We ran MACE-MPA-0 (machine-learned potential) on Al3S2 in R-3m and found that its unit-cell volume (hexagonal axes) is 253.8 Å³ and its number of atoms in the cell is 15. When Ir4GaGe3 in Pm is calculated with DFT-PBEsol, the cell volume (8 atoms) is 123.9 Å³ and the volume per atom is 15.49 Å³. We ran r2SCANh on Sr3Ta2O8 in R-3m and found that its unit-cell volume (hexagonal axes) is 610.7 Å³ and its number of atoms in the cell is 39. When CaAs9 in R-3m is calculated with DFT-r2SCAN, the unit cell volume (hexagonal axes) is 633.6 Å³ and the number of atoms in the cell is 30. When Y2AuIn3 in Pmm2 is calculated with DFT-r2SCAN, the unit cell volume is 145.2 Å³ and the number of atoms in the cell is 6. When HfW2TiO8 in P2/m is calculated with DFT-PBEsol, the cell volume V is 135.6 Å³ and the number of atoms in the cell is 12. When Be2TcN3 in P63/mmc is calculated with DFT-r2SCAN, the cell volume (12 atoms) is 97.92 Å³ and the volume per atom is 8.160 Å³. We ran DFT-r2SCAN on Sc3MgIr2 in P-3m1 and found that its unit cell volume (6 atoms) is 106.6 Å³. We ran DFT-HSE06 on Zn2AsI in I-42d and found that its unit-cell volume (16 atoms) is 447.8 Å³. When WNb2CN2 in Amm2 is calculated with DFT-PBEsol, the unit cell volume (12 atoms) is 126.7 Å³. We ran DFT-r2SCAN on Zr2TiAg2 in I4/mmm and found that its unit cell volume (Z = 2) is 193.9 Å³. We ran DFT-r2SCAN on V3MnRh6 in P2_1/m and found that its unit cell volume is 271.6 Å³, its number of formula units Z is 2 and its volume per atom is 13.58 Å³. We ran DFT-r2SCAN on Ba9Ge3N2 in P-3m1 and found that its unit-cell volume is 476.3 Å³ and its number of atoms in the cell is 14. We ran DFT-r2SCAN on ZrCo2Be2 in I4/mmm and found that its cell volume V is 119.3 Å³ and its number of atoms in the cell is 10. We ran DFT-r2SCAN on CoNiCuSn2 in P3m1 and found that its cell volume (5 atoms) is 77.73 Å³. When Cd4ZnS5 in I-4m2 is calculated with PBEsol+U, the conventional cell volume is 469.5 Å³ and the number of formula units Z is 2.